| Compound | Space group | Functional | Result | expt. |
|---|---|---|---|---|
| Rb2SiCl6 | Fm-3m | r2SCAN+rVV10 shifted to the HSE06 gap | long-wavelength limit of the optical refractive index n∞ 1.72; electronic contribution to the dielectric constant 2.97; index of refraction at 589 nm 1.74; Abbe value 50; lowest photon energy with direct absorption coefficient α_dir ≥ 1 μm⁻¹ 5.07 eV; calculated absorption edge offset above Eg 0.64 eV | - |
| BaTeF6 | C2/m | r2SCAN shifted to the HSE06 gap | long-wavelength limit of the optical refractive index n∞ 1.48; electronic contribution to the dielectric constant 2.18; index of refraction at 589 nm 1.50; long-wavelength Δn 0.000; birefringence at 589 nm 0.000; Abbe value 29 | - |
| MnTeO₃ | Pnma, orthorhombic | r2SCAN+U shifted to the HSE06 gap | long-wavelength limit of the optical refractive index n∞ 2.14; electronic contribution to the dielectric constant 4.59; index of refraction at 589 nm 2.21; long-wavelength Δn 0.122; birefringence at 589 nm 0.132; Abbe value 23 | - |
| CuAlAt₄ | I4̄, tetragonal | r2SCAN shifted to the HSE06 gap with spin–orbit coupling | long-wavelength limit of the optical refractive index n∞ 2.36; electronic contribution to the dielectric constant 5.56; index of refraction at 589 nm 2.66; long-wavelength Δn 0.032; birefringence at 589 nm 0.066; lowest photon energy with direct absorption coefficient α_dir ≥ 1 μm⁻¹ 2.02 eV | - |
| Ac₂MgGeO₆ | P4/mmm, tetragonal | r2SCAN shifted to the HSE06 gap | long-wavelength limit of the optical refractive index n∞ 2.01; electronic contribution to the dielectric constant 4.04; index of refraction at 589 nm 2.04; long-wavelength Δn 0.011; birefringence at 589 nm 0.012; Abbe value 50 | - |
| Tl₃PmSe₃ | P2₁/m, monoclinic | r2SCAN+rVV10 shifted to the HSE06 gap | long-wavelength limit of the optical refractive index n∞ 2.86; electronic contribution to the dielectric constant 8.16; index of refraction at 589 nm 3.36; long-wavelength Δn 0.070; birefringence at 589 nm 0.152; lowest photon energy with direct absorption coefficient α_dir ≥ 1 μm⁻¹ 2.02 eV | - |
| Na₅InBr₆ | C2/m, monoclinic | r2SCAN+rVV10 shifted to the HSE06 gap | long-wavelength limit of the optical refractive index n∞ 1.84; electronic contribution to the dielectric constant 3.37; index of refraction at 589 nm 1.90; long-wavelength Δn 0.005; birefringence at 589 nm 0.005; Abbe value 19 | - |
| Sr₃As₄S₉ | Pna2₁, orthorhombic | r2SCAN shifted to the HSE06 gap | long-wavelength limit of the optical refractive index n∞ 2.59; electronic contribution to the dielectric constant 6.71; index of refraction at 589 nm 2.90; long-wavelength Δn 0.044; birefringence at 589 nm 0.148; lowest photon energy with direct absorption coefficient α_dir ≥ 1 μm⁻¹ 2.49 eV | - |
| CsFeHfS₃ | P1̄, triclinic | r2SCAN shifted to the HSE06 gap | long-wavelength limit of the optical refractive index n∞ 2.73; electronic contribution to the dielectric constant 7.44; index of refraction at 589 nm 2.87; long-wavelength Δn 0.675; birefringence at 589 nm 0.877; lowest photon energy with direct absorption coefficient α_dir ≥ 1 μm⁻¹ 0.97 eV | - |
| NaGaPH | P3m1, trigonal | r2SCAN shifted to the HSE06 gap | long-wavelength limit of the optical refractive index n∞ 2.48; electronic contribution to the dielectric constant 6.16; index of refraction at 589 nm 2.67; long-wavelength Δn 0.322; birefringence at 589 nm 0.417; Abbe value 10 | - |
| FePO₄ | Pbca, orthorhombic | r2SCAN+U shifted to the HSE06 gap | long-wavelength limit of the optical refractive index n∞ 1.63; electronic contribution to the dielectric constant 2.66; index of refraction at 589 nm 1.67; long-wavelength Δn 0.024; birefringence at 589 nm 0.029; Abbe value 22 | FePO4 (heterosite, Pnma): refractive index 1.86 (at 589 nm, least principal value, natural mineral, may contain Mn) |
| K₃ScCl₆ | P2₁/c, monoclinic | r2SCAN+rVV10 shifted to the HSE06 gap | long-wavelength limit of the optical refractive index n∞ 1.67; electronic contribution to the dielectric constant 2.78; index of refraction at 589 nm 1.69; long-wavelength Δn 0.010; birefringence at 589 nm 0.011; Abbe value 39 | - |
| Rb2Ag2PdCl6 | C2/m | r2SCAN+rVV10 shifted to the HSE06 gap | long-wavelength limit of the optical refractive index n∞ 1.87; electronic contribution to the dielectric constant 3.51; index of refraction at 589 nm 1.94; long-wavelength Δn 0.175; birefringence at 589 nm 0.225; Abbe value 16 | - |
| Ba₂NiMnClF₇ | P2₁/m, monoclinic | r2SCAN+U shifted to the HSE06 gap | long-wavelength limit of the optical refractive index n∞ 1.60; electronic contribution to the dielectric constant 2.56; index of refraction at 589 nm 1.62; long-wavelength Δn 0.047; birefringence at 589 nm 0.052; Abbe value 58 | - |
| NaGaS3 | P21 | r2SCAN shifted to the HSE06 gap | long-wavelength limit of the optical refractive index n∞ 2.14; electronic contribution to the dielectric constant 4.59; index of refraction at 589 nm 2.24; long-wavelength Δn 0.194; birefringence at 589 nm 0.235; Abbe value 15 | - |
| CeMnI₆ | P3̄1m, trigonal | r2SCAN+U+rVV10 shifted to the HSE06 gap | long-wavelength limit of the optical refractive index n∞ 2.31; electronic contribution to the dielectric constant 5.33; index of refraction at 589 nm 2.34; long-wavelength Δn 0.173; birefringence at 589 nm 0.678; lowest photon energy with direct absorption coefficient α_dir ≥ 1 μm⁻¹ 1.72 eV | - |